Simulation summary

Task: estimate the r2SCAN+U result for ZnV2WO6 (space group R3).
Answer: unit cell volume (hexagonal axes, Z = 3) 333.9 Å³